Calculated properties

r2SCAN with spin–orbit coupling predicts that Ni₇Rh (Fm3̄m) has a spin magnetisation of 0.83 T.
r2SCAN shifted to the HSE06 gap predicts that NaCeClF₄ (C2/m) has a refractive index at 589 nm (along b) of 1.61, a refractive index at 589 nm (at 36° from c) of 1.81 and a refractive index at 589 nm (at 47° from a) of 2.16.
r2SCAN+rVV10 predicts that Cmmm Ta5B6(010) on Pmn21 Cu3PSe4(110) has a shortest distance across of 1.99 Å.
r2SCAN meta-GGA predicts that ZrNbMo₂ (P4/mmm) has a bulk modulus of 181 GPa.
DFT (PBEsol) predicts that BaVNiP₂ (I4̄m2) has an elastic constant C13 of 54.15 GPa, an elastic constant C33 of 108.4 GPa, an elastic constant C44 of 45.70 GPa, a largest spin moment on one atom of 0.865 μB, a Poisson's ratio (Hill average) of 0.257 and a longitudinal speed of sound in a polycrystal of 5.139 km/s.
r2SCAN meta-GGA predicts that Ca₃Ag₂AuIn₃ (P6̄2m) has an interband ε2 (3 eV) of 7.7 and an interband ε2 (5 eV) of 3.7.
r2SCAN meta-GGA predicts that IrPd2Sn4 (R-3m) has an interband ε2 (3 eV) of 14 and an interband ε2 (5 eV) of 7.9.
r2SCAN meta-GGA predicts that Ra₂PaF₁₁ (Ibam) has a nearest neighbours (F–F) of 1.68 Å, a nearest neighbours (Pa–F) of 2.19 Å and a nearest neighbours (Ra–F) of 2.64 Å.